| formula | space group | functional | remark | magnetic moment [μB per formula unit] |
|---|---|---|---|---|
| CrHfN3Ti | I4mm, #107 | PBE | another spin order may be lower | 2.03 |